DFT results

Task: estimate the HSE12 result for chalcopyrite Ga2AsSb.
Answer: unit cell volume 409.7 Å³, number of formula units Z 4 and volume per atom 25.60 Å³

Q: What does r²SCAN+U give for tetragonal MnNb2O6 [P42/mnm, #136]?
A: The unit cell volume is 212.4 Å³, the number of atoms in the cell is 18 and the volume per atom is 11.80 Å³.

Q: What does PBEsol give for tetragonal MnCo5Pt2 [I4/mmm, #139]?
A: The unit cell volume (Z = 2) is 190.1 Å³ and the volume per atom is 11.88 Å³.

Task: estimate the r2SCAN result for tetragonal Ca2YMg3 [P4/mmm, #123].
Answer: unit cell volume (6 atoms) 180.3 Å³